DFT (r2SCAN) gives LaOsN (space group P42/mmc) an enthalpy of formation of -0.72 eV per atom.

hybrid DFT (HSE06) predicts that Ag7(PO4)Te2 (space group R3) has an enthalpy of formation of -0.67 eV per atom.